First-principles data

Li2Ca3PuO6 [#12] by DFT (r2SCAN) => Pu spin moment magnitude (with SOC) 3.38 μB
CaCo4Sn2Ge4 [#121] by DFT (r2SCAN) => Co NQCC (absolute value) 29.4 MHz, highest Co NQR frequency 5.76 MHz, main component Vzz of the EFG tensor at Sn 24.5 ×10²¹ V/m², η of the EFG at Sn 0.28, main component Vzz of the EFG tensor at Ge -16.8 ×10²¹ V/m², η of the EFG at Ge 0.16
cubic AlP (100)/orthorhombic Ag2O3 (010) heterojunction by r2SCAN+rVV10 with HSE06 band edges => valence band offset ΔEv (positive if lower in Ag2O3) 1.01 eV, conduction band offset ΔEc (positive if lower in Ag2O3) 1.58 eV
ordered Hf0.75Zr0.25O2 [#1] by DFT (r2SCAN) => Bader partial charge averaged over Hf sites 2.74 e, Bader partial charge averaged over Zr sites 2.70 e, Bader partial charge averaged over O sites -1.36 e
LaIn2GaBr6 [#146] by r2SCAN+rVV10 => Ga NQCC (absolute value) 5.61 MHz, highest Ga NQR frequency 2.80 MHz
K2SiH2F4 [#12] by DFT (r2SCAN) => dNN(Si–H) 1.51 Å, dNN(Si–F) 1.75 Å, dNN(K–F) 2.73 Å
antiperovskite La3InN, (110) surface plane, terminated by a half layer of La, with LaInN beneath by r2SCAN+rVV10 => electron work function 2.4 eV
LiTa2NbO8 [#5] by DFT (r2SCAN) => mean bond length at the Ta site for 6-fold coordination 1.998 Å, mean bond length at the Nb site for 6-fold coordination 2.018 Å
C19H14O2S3 [#2] by r2SCAN+rVV10 shifted to the HSE06 gap => theoretical absorption onset relative to the band gap 0.01 eV, threshold energy for direct absorption of 10 per micrometer 2.71 eV, linear absorption coefficient (direct transitions, 589 nm) 0.00 per μm, limiting efficiency of a 0.5-micrometre-thick solar cell based on the direct absorption spectrum 8.8 %
Ca2Ni3P4 [#115] by DFT (r2SCAN) => dip position in the reflection spectrum 650 nm, reflectance at the local minimum of the reflection spectrum 30 %
Dy2Cu(SO4)2(TeO3)2 [P-1], at 300 K by DFT (r2SCAN) => lattice contribution to the thermal conductivity 2.3 W/(m·K), lattice thermal conductivity κl in the absence of isotopic disorder 2.3 W/(m·K), κL at 100 nm grain size 1.8 W/(m·K), lattice thermal diffusivity αL 1.0 mm²/s, volumetric heat capacity at constant volume 2.21 MJ/(m³ K), heat-capacity-weighted phonon–phonon linewidth in per cent of frequency 2.4
LaRh2Ge2 [#139] by DFT (r2SCAN) => stiffness coefficient c11 215 GPa, stiffness coefficient c12 94.2 GPa, stiffness coefficient c13 90.4 GPa, stiffness coefficient c33 157 GPa, stiffness coefficient c44 79.9 GPa, stiffness coefficient c66 96.4 GPa
NaV3Cl8 [R-3m] by r2SCAN+U+rVV10 => magnetic moment at the V site 2.28 μB
Sc4GaTeSe2 [#10] by DFT (r2SCAN) => σ_abs/V for a small spherical nanoparticle in water at λ = 400–700 nm 22 μm²/μm³, σ_abs/V for a small spherical nanoparticle in water at λ = 700–1350 nm 8.7 μm²/μm³
orthorhombic PdSe2 by BLYP (remark: it relaxed far from the starting structure) => theoretical min. direct gap 1.37 eV
LaCu2Au10 [#69] by DFT (r2SCAN) => interband contribution to ε2 at 3 eV 9.3, interband contribution to ε2 at 5 eV 5.3
CaZn2La [#225] by DFT-PBEsol => cell volume per atom 24 Å³ per atom
K2TiS3 [#15], electron carriers by HSE06 with spin–orbit coupling => Seebeck coefficient α for a doping density of 1e+18/cm³ at 600 K -687 μV K⁻¹, Seebeck coefficient α for a doping density of 1e+19/cm³ at 600 K -489 μV K⁻¹, Seebeck coefficient α for a doping density of 1e+20/cm³ at 600 K -291 μV K⁻¹, Seebeck coefficient α for a doping density of 1e+21/cm³ at 600 K -90 μV K⁻¹
NaAg2AcCl6 [R3] by r2SCAN+rVV10 => main component Vzz of the EFG tensor at Na 0.078 ×10²¹ V/m², η of the EFG at Na 0.00, Na NQCC (absolute value) 0.196 MHz, highest Na NQR frequency 0.098 MHz, main component Vzz of the EFG tensor at Ac 6.80 ×10²¹ V/m², η of the EFG at Ac 0.00
AlSn2NbO6 [#38] by DFT (r2SCAN) => enthalpy of formation -2.3 eV/atom
Cr3Am(BO3)4 [C2] by r2SCAN+U => electron mass 6° off the c-axis 18 mₑ
Ta19.6Ba4.7Zr4.1Ge3.2O68.4 glass by r2SCAN+rVV10 (remark: a learned potential made the glass) => high-frequency dielectric constant ε∞ 4.07, static dielectric constant κ 17.3
Cr3Ge [#223], (110) surface plane, terminated by a half layer of Ge, with Cr beneath by DFT (r2SCAN) => local magnetic moment of the topmost Cr atoms 3.24 μB
YVO4 [#125] by DFT (r2SCAN) => crystal density 4.83 g/cc, ΔE vs. competing phases 77 meV per atom, atomization energy per atom 6.58 eV/atom; vs lab value: YVO4 (I41/amd): density 4.22 g/cm³ (298 K)
ordered Zr0.5Ti0.5SeTe [#156], +0.5% uniaxial strain parallel to [11-20] by r2SCAN+D3(BJ) => lowest q = 0 optical phonon frequency ν_opt (minus sign if imaginary) 24.30 1/cm
ordered Pd2In0.5Ga0.5Al2 [#12] by r2SCAN+SOC => cell volume per atom 17 Å³ per atom
Y2Cu2Ga [Cmmm] by DFT (r2SCAN) => shortest Cu–Cu bond length 2.49 Å, dNN(Cu–Ga) 2.67 Å, dNN(Y–Cu) 2.90 Å
Ca5Bi [#65] by DFT (r2SCAN) => interband contribution to ε2 at 0.5 eV 25, interband contribution to ε2 at 0.75 eV 20, interband contribution to ε2 at 1 eV 23, interband contribution to ε2 at 1.25 eV 22, interband contribution to ε2 at 1.5 eV 17, interband contribution to ε2 at 2 eV 10
Fe5Ni4 [#139] by DFT (r2SCAN) => enthalpy of formation -0.1 eV/atom
Nd3Rh3Si [#63] by DFT (r2SCAN) => shear modulus G 24 GPa, Young's modulus (Y) 68 GPa
pyrite CoS2 by optB86b-vdW => enthalpy of formation -0.5 eV/atom; vs lab value: formation enthalpy -153.2 kJ/mol (298 K)
ordered FrBr0.75Cl0.25 [#221] by r2SCAN+rVV10 => energy above the convex hull 59 meV per atom, crystal density 4.98 g/cc, formation energy per atom including spin-orbit coupling -2.002 eV/atom